DFT results

trigonal CoNi3Be5 (P-31m)
functional: r2SCAN meta-GGA
formation energy: -0.38 eV per atom